Simulation summary

When tetragonal Bi2Pd is calculated with phonons alone in PBEsol, at 300 K, with spin-orbit coupling, the phonon-limited resistivity at 300 K, with spin-orbit coupling is 58.00 μΩ cm and the mean free path of electrons at 300 K, with spin-orbit coupling is 2.9 nm. When the Li-Ir-Pt-Al compound LiIrPtAl (F-43m, No. 216) is calculated with phonons alone in PBEsol, at 300 K, with spin-orbit coupling, the phonon-limited resistivity at 300 K, with spin-orbit coupling is 2.94 μΩ cm and the mean free path of electrons at 300 K, with spin-orbit coupling is 36.2 nm.